We ran r²SCAN+rVV10 on monoclinic C13H16N2O9 (space group P2_1, No. 4) and found that its unit cell volume is 682.4 Å³ and its number of formula units Z is 2.
We ran HSE06 hybrid DFT on Cu2ZnBr2I2 (space group P1) and found that its unit cell volume is 206.5 Å³, its number of atoms in the cell is 7 and its volume per atom is 29.50 Å³.
We ran r²SCAN+rVV10 on hexagonal Po2Se (space group P6_3mc, No. 186) and found that its unit cell volume is 196.8 Å³ and its number of atoms in the cell is 6.
When orthorhombic Al3Co3Li3NbTa2 (space group Imm2, No. 44) is calculated with HSE06 hybrid DFT, the unit cell volume (24 atoms) is 305.2 Å³.
When BaSrGa2Se5 (space group Pca21) is calculated with r2SCAN meta-GGA, the unit cell volume (36 atoms) is 1081 Å³.
When TaRuFeIn (space group F-43m) is calculated with DFT (PBEsol), the unit cell volume (16 atoms) is 237.0 Å³.
When tetragonal palladium indium antimonide Pd6InSb (space group I4/mmm, No. 139) is calculated with PET-OMAD-S (machine-learned potential), the unit cell volume (Z = 2) is 255.6 Å³.
We ran PET-OMat-S (machine-learned potential) on hexagonal cadmium sulfide CdS (space group P6_3mc, No. 186) and found that its unit cell volume (Z = 4) is 209.3 Å³ and its volume per atom is 26.16 Å³.
When orthorhombic intermetallic TiRu2PtAl2 (space group Cmmm, No. 65) is calculated with HSE06 hybrid DFT, the unit cell volume is 165.3 Å³, the number of formula units Z is 2 and the volume per atom is 13.77 Å³.
When tetragonal indium palladium arsenide InPd5As (space group P4/mmm, No. 123) is calculated with DFT (PBEsol), the unit cell volume (Z = 1) is 110.7 Å³.
We ran DFT (PBEsol) on rock-salt EuSe (space group Fm-3m) and found that its unit cell volume is 212.0 Å³, its number of atoms in the cell is 8 and its volume per atom is 26.50 Å³.
When orthorhombic strontium chromium oxide Sr2CrO3 (space group Immm, No. 71) is calculated with MACE-MPA-0 (machine-learned potential), the unit cell volume (Z = 2) is 188.2 Å³.
We ran HSEsol on cubic intermetallic CoV (space group Pm-3m, No. 221) and found that its unit cell volume (Z = 1) is 23.69 Å³ and its volume per atom is 11.85 Å³.
When KTaF6 (space group R-3) is calculated with DFT-LDA, the unit cell volume (hexagonal axes, 24 atoms) is 523.4 Å³.
We ran r²SCAN+rVV10 on Cd3S2F2 (space group P42/nmc) and found that its unit cell volume is 278.6 Å³ and its number of formula units Z is 2.
We ran r2SCAN meta-GGA on tetragonal potassium iron cobalt arsenide KFeCoAs2 (space group I-4m2, No. 119) and found that its unit cell volume (10 atoms) is 207.7 Å³ and its volume per atom is 20.77 Å³.
When rhombohedral intermetallic Ca4Pt2Pd (space group R-3m, No. 166) is calculated with HISS+SOC, the unit cell volume (hexagonal axes) is 514.4 Å³, the number of atoms in the cell is 21 and the volume per atom is 24.50 Å³.
When rhombohedral scandium bismuth aluminum oxide ScBiAl2O6 (space group R3, No. 146) is calculated with DFT (PBEsol), the unit cell volume (hexagonal axes, 30 atoms) is 310.3 Å³ and the volume per atom is 10.34 Å³.
When LaZnSbO (space group P4/nmm) is calculated with DFT (PBEsol), the unit cell volume is 165.1 Å³ and the number of formula units Z is 2.
We ran rev-vdW-DF2 on orthorhombic Cl6NS2Sb (space group Immm, No. 71) and found that its unit cell volume is 510.2 Å³ and its number of atoms in the cell is 20.
We ran r2SCAN meta-GGA on triclinic GeO2Zn (space group P1, No. 1) and found that its unit cell volume (Z = 18) is 889.2 Å³.
We ran r²SCAN+U on tetragonal radium hafnium tungsten oxide Ra2HfWO6 (space group P4/mbm, No. 127) and found that its unit cell volume (20 atoms) is 292.2 Å³.
We ran DFT (PBEsol) on tetragonal Ag2GeHgS4 (space group I-4, No. 82) and found that its unit cell volume is 359.4 Å³ and its number of atoms in the cell is 16.
We ran r2SCAN meta-GGA on YRh2Al2 (space group I4/mmm) and found that its unit cell volume (Z = 2) is 176.7 Å³.